When orthorhombic CrSb2 (Pnnm) is calculated with PBE0, the unit cell volume (6 atoms) is 140.8 Å³ and the volume per atom is 23.46 Å³.

When Al4N3P (Cm) is calculated with DFT-HSE06, the unit cell volume is 200.7 Å³ and the number of formula units Z is 2.

When monoclinic CdSbO2Br (P21/m) is calculated with r2SCAN+rVV10, the unit cell volume is 188.8 Å³ and the number of atoms in the cell is 10.

When MgHg2Zn2Se5 (I-4m2) is calculated with PET-MAD-S 1.6 (machine-learned potential), the unit cell volume (20 atoms) is 522.1 Å³.

We ran r2SCAN+rVV10 on thortveitite-type Mn2P2O7 and found that its unit cell volume (Z = 2) is 249.3 Å³.

We ran HSEsol on monoclinic RbCu3S2 (C2/m) and found that its unit cell volume (24 atoms) is 438.2 Å³.

We ran DFT-r2SCAN on orthorhombic Na3V4O8 (Pmm2) and found that its unit cell volume is 164.1 Å³, its number of formula units Z is 1 and its volume per atom is 10.94 Å³.

We ran DFT-r2SCAN on trigonal Cd5HgSe4Te2 (P3m1) and found that its unit cell volume (Z = 1) is 372.3 Å³ and its volume per atom is 31.03 Å³.